FeCuAl [P4/nmm] | r²SCAN | cell volume (Z = 2): 73.74 Å³
Mn2As3 [C2/m] | r²SCAN | cell volume: 368.6 Å³ | number of formula units Z: 4
NiSi4P4 [P1] | r²SCAN | cell volume (9 atoms): 152.1 Å³
LuSCl [P21/c] | r2SCAN+rVV10 | cell volume (12 atoms): 274.1 Å³